| Crystal | Space group | System | Theory | Half the trace of the surface stress tensor (tensile positive) [N/m] |
|---|---|---|---|---|
| Mg2Au3Al | Cmmm, #65 | (130) surface plane, top layer half a layer of Au, then Au and Mg2Al | r2SCAN | 1.3 |
| Mg5In2 | Ibam, #72 | (010) surface plane, top layer half a layer of Mg, then Mg and In | r2SCAN | 0.4 |
| DyCu4Ag | F-43m | (110) surface, ending in half a plane of Cu over DyCu2Ag | r2SCAN | 1.0 |
| Ca2Ir2In | Immm, #71 | (001) surface plane, top layer Ca, then Ir2In | r2SCAN | 1.5 |
| Ag2CdGeO4 | I-4 | (110) surface, ending in half a plane of AgCd over O and O | r2SCAN | 0.7 |
| GdZnGa | P63/mmc | (10-12) surface, ending in ZnGa over 2 Gd | r2SCAN | 0.7 |
| Sr2BiIrO6 | P2_1/c, #14 | (111) surface plane, top layer O, then O | r2SCAN | 0.6 |
| Y3SbTe2 | Immm, #71 | (001) surface plane, top layer Te, then Y | r2SCAN+rVV10 | 0.9 |
| V3S | P4_2/nbc, #133 | (110) surface plane, top layer V, then 2 V | r2SCAN | -0.7 |
| LaMg4Pd | Pmma, #51 | (100) surface plane, top layer half a layer of Mg, then Mg and LaMgPd | r2SCAN | 0.5 |
| NiPdSi2 | Pmc2_1, #26 | (110) surface plane, top layer Si, then Si and NiPd | r2SCAN | -0.7 |
| SrAu5 | P6/mmm, #191 | (10-10) surface plane, top layer half a layer of Au, then Au | r2SCAN | 1.0 |
| Tb3Pd7P4 | C2/m | (112) surface, ending in PdP over P | r2SCAN | 1.5 |
| CuAl2-type Cr2B | - | (101) surface plane, top layer Cr, then B | r2SCAN | 2.3 |
| La2TeS2 | P-3m1, #164 | (0001) surface plane, top layer S, then La | r2SCAN+rVV10 | 2.4 |
| Rh6GaAl5 | Cmmm, #65 | (001) surface plane, top layer half a layer of GaAl2, then 3 Rh | r2SCAN | 2.4 |